First-principles data

wurtz-stannite Ag2CdGeS4; HSE06; unit cell volume (16 atoms): 372.5 Å³
Rb2Cu2TiS4 (space group P4_2/mcm, tetragonal); B3LYP; unit cell volume: 450.2 Å³; number of atoms in the cell: 18; volume per atom: 25.01 Å³
B2 RuAl (space group Pm-3m, cubic); optB88-vdW; volume of the unit cell: 27.47 Å³; number of atoms in the cell: 2
ZrRuAg2 (space group I4/mmm); SevenNet-l3i5 (machine-learned potential); unit cell volume: 142.0 Å³; number of atoms in the cell: 8